First-principles data

Crystal; Symmetry; Method; Result
Ca2As7I; P213; r2SCAN; "cell volume 1042 Å³; number of formula units Z 4"
CsNaTcF6; P-31c, #163; r2SCAN; unit cell volume (Z = 2) 363.1 Å³
Hf2Mn; Fd-3m, #227; r2SCAN; "unit cell volume 1838 Å³; number of atoms in the cell 96"
C2BiSbO6; R3m, #160; MACE-MPA-0+D3(BJ) (machine-learned potential); "unit-cell volume (hexagonal axes) 405.2 Å³; number of atoms in the cell 30; volume per atom 13.51 Å³"
Y4MnFe2GaO12; P21/c, #14; r2SCAN; "unit cell volume 447.6 Å³; number of atoms in the cell 40"
LiPtSb; P42/mmc; r2SCAN; "cell volume V 117.7 Å³; number of atoms in the cell 6; volume per atom 19.62 Å³"
Na2HgSiSe4; I-42m; r2SCAN+SOC; "cell volume 387.2 Å³; number of formula units Z 2"
CsAgO2; C2/c, #15; r2SCAN; "cell volume 393.1 Å³; number of atoms in the cell 16"
Ga2Al3Sb5; Cm, #8; PBEsol; "cell volume 578.6 Å³; number of formula units Z 2"
Mg4La4BiAs3O2; Amm2, #38; HSE06; "unit-cell volume 597.2 Å³; number of atoms in the cell 28"
LaYO3; P3m1, #156; MACE-MPA-0+D3(BJ) (machine-learned potential); "cell volume V 74.67 Å³; number of formula units Z 1; volume per atom 14.93 Å³"
LiB3O5; C2, #5; r2SCAN; cell volume (Z = 4) 262.1 Å³
V6Mo3Mn; P21/m; r2SCAN; cell volume V (Z = 2) 276.4 Å³
hexagonal ZnS; -; PET-OMat-S (machine-learned potential); cell volume (4 atoms) 80.91 Å³
K3Ag3P2; R-3m, #166; r2SCAN+rVV10; "unit cell volume (hexagonal axes) 617.3 Å³; number of atoms in the cell 24"
Al2GeSiO7; Cm, #8; SevenNet-0 (machine-learned potential); cell volume (Z = 2) 236.9 Å³